Simulation summary

The (310) facet of Pu2C3-type La₂C₃ was studied in r2SCAN, where its surface energy equals 0.9 J/m2.